{"formula": "CaZrV2O8 (calcium zirconium vanadium oxide)", "sg": "I-4m2, no. 119", "case": "La atom occupying a Ca lattice site", "xc": "hybrid DFT (HSE06)", "remark": "further charges may be stable", "(+1/0) thermodynamic transition level above the valence band edge [eV]": 3.46, "donor ionization energy (+1/0) [eV]": 0.52}
{"formula": "BaSb2O6", "sg": "P-31m, no. 162", "case": "Mo atom occupying a Sb lattice site", "xc": "r²SCAN with HSE06 band edges", "(+1/0) thermodynamic transition level above the valence band edge [eV]": 3.05, "donor ionization energy (+1/0) [eV]": 1.78}
{"formula": "wurtzite GaN", "sg": "P63mc", "case": "In on Ga's site next to interstitial N", "xc": "DFT (r2SCAN)", "(+2/+1) thermodynamic transition level above the valence band edge [eV]": -0.07, "(+1/0) thermodynamic transition level above the valence band edge [eV]": 1.43}
{"formula": "Sc2(SeO3)2(SeO4)", "sg": "P2_1/c, no. 14", "case": "F atom occupying an O lattice site, on the 4e position, fractional coordinates 0.23, 0.53, 0.48", "xc": "hybrid DFT (HSE06)", "(+1/0) thermodynamic transition level above the valence band edge [eV]": 2.81, "donor ionization energy (+1/0) [eV]": 2.85, "acceptor ionization energy (0/-1) [eV]": 3.43, "(0/-1) thermodynamic transition level below the conduction band edge [eV]": 2.23}
{"formula": "Bi2Al4O9 (bismuth aluminum oxide)", "sg": "Pbam, no. 55", "case": "Bi-on-Al antisite, on the 4e position, fractional coordinates 0, 0, 0.26", "xc": "r²SCAN with HSE06 band edges", "remark": "further charges may be stable", "(-1/-2) thermodynamic transition level above the valence band edge [eV]": 3.87}
{"formula": "BeP2 (beryllium phosphide)", "sg": "C2/c, no. 15", "case": "P vacancy, on the 4e position, fractional coordinates 0, 0.07, 0.25", "xc": "hybrid DFT (HSE06)", "remark": "further charges may be stable", "(+1/0) thermodynamic transition level above the valence band edge [eV]": 0.57, "donor ionization energy (+1/0) [eV]": 0.98, "acceptor ionization energy (0/-1) [eV]": 1.32, "(0/-1) thermodynamic transition level below the conduction band edge [eV]": 0.23}
{"formula": "Cd5SeS4", "sg": "R3m, no. 160", "case": "Li atom occupying a Cd lattice site, 3a (0, 0, 0.4)", "xc": "DD-RSH-CAM", "remark": "further charges may be stable", "(+1/-1) thermodynamic transition level above the valence band edge [eV]": 0.51, "(+1/-1) thermodynamic transition level below the conduction band edge [eV]": 1.71}
{"formula": "Cd4Te3S", "sg": "Pmm2, no. 25", "case": "Te vacancy, Wyckoff position 1c at (0.5, 0, 0.27)", "xc": "r²SCAN+rVV10 with HSE06 band edges", "remark": "further charges may be stable", "(+2/0) thermodynamic transition level above the valence band edge [eV]": 0.80, "(+2/0) thermodynamic transition level below the conduction band edge [eV]": 0.55}